Calculated properties

With r2SCAN meta-GGA, we obtain for Cu2HgSiSe3S (Cm) a mean interatomic distance between sulfur and its 4 nearest neighbouring atoms of 2.336 Å and a mean interatomic distance between selenium and its 4 nearest neighbouring atoms of 2.457 Å.